formula & symmetry & functional & extinction coefficient κ of the film at a wavelength of 248 nm & refractive index n of the film at 248 nm \\
\hline
trigonal Mg$_2$Ni$_2$O$_9$Ta$_2$ & P-3c1, trigonal & r²SCAN+U with the gap of HSE06, with independent particles & 0.04 & 2.43 \\
TlPbTiTaS6 & P21/m & r²SCAN with the gap of HSE06, with independent particles & 1.86 & 2.70 \\